Calculated properties

When stishovite (O2Si) (space group P42/mnm, no. 136) (under an applied pressure of 16 GPa) is calculated with PBEsol, the electron band mass is 0.48 m_e. Measurements on O2Si (amorphous) find an electron mass of 0.5 m_e (film, tunnelling effective mass, thermally grown thin oxide, Fowler-Nordheim tunnelling).